Calculations on VCr3 in Cmcm with PBEsol yield a cell volume of 184.3 Å³ and a number of atoms in the cell of 16.
Calculations on Cs2ZrSnTe4 in P2/m with r²SCAN+rVV10 yield a cell volume (8 atoms) of 301.0 Å³.
With PBE, we obtain for monoclinic Li2HfWO6 in C2 a cell volume of 252.1 Å³ and a number of atoms in the cell of 20.
With MACE-MPA-0 (machine-learned potential), we obtain for Mn6RuPtC2 in P4/mmm a cell volume of 114.2 Å³ and a number of formula units Z of 1.
With PBE, we obtain for rhombohedral In2GaAlO6 in R3 a cell volume (hexagonal axes) of 329.8 Å³ and a number of formula units Z of 3.
Calculations on hexagonal CdS in P63mc with SevenNet-0+D3(BJ) (machine-learned potential) yield a cell volume (Z = 4) of 202.3 Å³.
Calculations on tetrataenite (NiFe) with EAM (force field) yield a cell volume (Z = 1) of 22.67 Å³.
With PBE, we obtain for rhombohedral KRb2Au3Sb2 in R-3m a cell volume (hexagonal axes, 24 atoms) of 829.2 Å³ and a volume per atom of 34.55 Å³.
Calculations on Cu in Fm-3m with LDA yield a cell volume of 43.42 Å³ and a number of atoms in the cell of 4.
Calculations on tetragonal Ca2Pb3Si3 in P-4m2 with PBEsol yield a cell volume of 185.2 Å³ and a number of formula units Z of 1.
With PET-OMat-S+D3(BJ) (machine-learned potential), we obtain for tetragonal Ga2BiAs in P-4m2 a cell volume of 109.4 Å³ and a number of formula units Z of 1.
Calculations on hexagonal CuS in P63/mmc with r2SCAN yield a cell volume of 58.70 Å³ and a number of formula units Z of 2.